Crystal; Symmetry; System; Theory; Solution energy of Cu [eV]; Heat of solution of copper at its solubility limit [eV]; Volume change per Cu solute atom [Å3]; Heat of solution at saturation minus that from the element [eV]
W7Re2B4C7; Pmm2; dilute Cu solute; r2SCAN meta-GGA; 3.16; 3.16; -0.2; 0.00